Computed values

Calculations on Ga3Mn6V (P21/m) with r2SCAN yield an E_form of -0.19 eV/atom.
Calculations on NaTl3Cr2V2Cl12 (P1) with HSE06 yield a calculated band gap including spin-orbit coupling of 3.11 eV.
With r²SCAN+rVV10 with HSE06 band edges, we obtain for N replacing Se (N_Se) in ordered Mg0.5Zn0.5Se (Cm) (2a site at x = 0.44, y = 0, z = 0.8, growth conditions giving the lowest defect formation energy) (remark: further charges may be stable) an energy of formation for net charge +1 with the electron chemical potential at the VBM of 3.07 eV, an energy of formation for net charge 0 with the electron chemical potential at the VBM of 2.49 eV and an energy of formation for net charge -1 with the electron chemical potential at the VBM of 2.98 eV.
With r2SCAN, we obtain for IrRh7 (Fm-3m) a bulk resistivity at room temperature of 5.7 μΩ cm.
With HSE06, we obtain for DyHoO2Te (P21/m) (remark: 4f levels left out) a calculated direct band gap of 3.19 eV, a calculated band gap including spin-orbit coupling of 2.53 eV and a calculated minimum vertical band gap in the presence of SOC of 3.10 eV.
With r2SCAN, we obtain for SrTeF6 (P21/c) an E_form of -2.99 eV/atom.
Calculations on Al2TiN3 (P-3m1) with r2SCAN yield an atomic volume of 8.7 Å³/atom.
With r²SCAN+rVV10 shifted to the HSE06 gap, we obtain for AlSbSe3 (Cmc21) a calculated E_onset − E_g of 0.19 eV, an energy at which direct absorption first reaches 10 per micrometre of 2.53 eV, a coefficient of direct absorption for 589 nm light of 0.00 per μm and an ideal solar cell efficiency for a 0.5 μm thick absorber with direct absorption only of 16.6 %.
Calculations on Ca3Cu4Zn4 (I-43m) with r2SCAN yield a ħω_max of 34 meV.
With sX-LDA, we obtain for the (110) surface of Rb2PtH6 (Fm-3m) (8.9 Å film) a calculated band-gap energy of 4.24 eV.
Calculations on BF5Pd (P4/n) with r2SCAN yield a second-order elastic constant C16 of -7.2 GPa.
With r2SCAN, we obtain for Na4S8Sc3U (R-3m) an absolute local spin moment on U including SOC of 2.15 μB and a total spin magnetization with SOC of 2.87 μB per formula unit.
With r2SCAN, we obtain for CaZn4 (I4/mmm) a bulk resistivity at room temperature of 12.0 μΩ cm.
Calculations on Fe3MnSi4 (R3) with PET-OMat-S (machine-learned potential) yield an E_form of -0.50 eV/atom.
Calculations on R-3m BaSiF6(10-10) on I-42m Ag2BaGeS4(001) with r²SCAN+rVV10 yield a W_sep of 0.567 J/m^2, a minimum atom–atom distance between film and substrate of 2.77 angstrom and an interface dipole Δ of -0.476 eV.
Calculations on Ag4O5Te (C2/c) with r2SCAN yield a shear modulus G of 12.7 GPa, a tensile modulus of 35.8 GPa, a Poisson coefficient of 0.41, a crystallographic density D_x of 7.75 g/cc, a bulk modulus −V(∂P/∂V) of 64.9 GPa and a universal anisotropy of 1.1.
Calculations on O12P3Sn4 (R3c) with r2SCAN yield a total spin magnetization with SOC of 1.00 μB per formula unit.
Calculations on Bi on the Er site (Bi_Er) in Bi2ClErO4 (P4/mmm) (at the defect's most favorable μ limit) with r²SCAN with HSE06 band edges (remark: further charges may be stable) yield an energy of formation for net charge +2 with the electron chemical potential at the VBM of -1.57 eV, an energy of formation for net charge +1 with the electron chemical potential at the VBM of -0.85 eV and an energy of formation for net charge 0 with the electron chemical potential at the VBM of -0.04 eV.
With the bands' velocities (r²SCAN, with PBEsol's spin-orbit correction), we obtain for S2Ta3 (I4/mmm) a plasma energy ħω_p (r2SCAN) of 4.18 eV.
With r²SCAN+U, we obtain for Cu2LaO8Ra2Ta (P4/mmm) a Ta 5d electron count per atom (filled states) of 2.4, a DOS-weighted average of E − E_VBM over occupied Ta 5d states of -3.96 eV, an O 2p electron count per atom (filled states) of 5.1 and a DOS-weighted average of E − E_VBM over occupied O 2p states of -2.19 eV.
With PET-OMAD-S (machine-learned potential), we obtain for GeSi5 (Imm2) an E_form of 0.00 eV/atom.
Calculations on INPa (R-3m) with HSE06 yield a calculated band-gap energy of 0.75 eV.
With r2SCAN, we obtain for AgPtAuO4 (Imma) a second-order elastic constant C11 of 143 GPa, a second-order elastic constant C12 of 72.0 GPa, a second-order elastic constant C13 of 111 GPa, a second-order elastic constant C22 of 209 GPa, a second-order elastic constant C23 of 102 GPa and a second-order elastic constant C33 of 189 GPa.
Calculations on Ba2Np3S8 (C2/m) with r²SCAN+rVV10 yield a magnetic moment of 0.69 μB/atom.
Calculations on HKNO2P(0001) surface (R-3) (terminated by H (out of KH), with O, N, P, K (out of KH) and O beneath, from the bulk band edges) with HSE06 yield a surface ionization potential of 7.75 eV.
With r2SCAN, we obtain for Rh4Sc4Y3 (Immm) a second-order elastic constant C44 of 18.3 GPa, a second-order elastic constant C55 of 28.0 GPa and a second-order elastic constant C66 of 39.5 GPa.
Calculations on HgZn2NpO6 (P-1) with r2SCAN yield a Hg 5d electron count per atom (filled states) of 9.7, a DOS-weighted average of E − E_VBM over occupied Hg 5d states of -5.99 eV, a Zn 3d electron count per atom (filled states) of 9.9, a DOS-weighted average of E − E_VBM over occupied Zn 3d states of -4.95 eV, a Np 6d electron count per atom (filled states) of 1.7 and a DOS-weighted average of E − E_VBM over occupied Np 6d states of -3.78 eV.
With r²SCAN+U, we obtain for NiSnO3 (R3c) a calculated direct band gap of 2.13 eV.
Calculations on Sc5Se5Te (C2/m) with r2SCAN yield an average imaginary part of the interband relative permittivity (800–2500 nm) of 8.0.
Calculations on B20 GeRu (P213) with r2SCAN yield an electron DOS mass m_de of 18 m_e, a N_c at 300 K of 2e+21 cm^-3, a gap to the next-higher conduction band of 0.00 eV, an effective mass of holes of 2.0 m_e, a valence band DOS mass of 5.8 m_e and a N_V (300 K) of 3.5e+20 cm^-3.
With r2SCAN, we obtain for Ba2F2O2 (P21/c) a magnitude of C_Q(O) of 18.1 MHz, a highest-frequency O NQR line of 5.43 MHz, a V_zz at the F nucleus of -1.83 ×10²¹ V/m² and an asymmetry parameter η of the F EFG tensor of 0.37.
Calculations on tetragonal AgInS2(110) on a cubic Ca3SnO(110) substrate with r²SCAN+rVV10 with HSE06 band edges yield a valence-band edge of AgInS2 above that of Ca3SnO of -1.83 eV and a conduction-band edge of AgInS2 above that of Ca3SnO of -0.62 eV.